Calculated properties

CHA-type silica by DFT-r2SCAN → me* 0.71 m₀ [expt.: SiO2 (amorphous): electron mass 0.5 m_e (film, tunnelling effective mass, thermally grown thin oxide, Fowler-Nordheim tunnelling)]